First-principles data

- ScFeAl2O6 in P-3m1: rSCAN (remark: not the ground state) total spin moment 5.0 μB per formula unit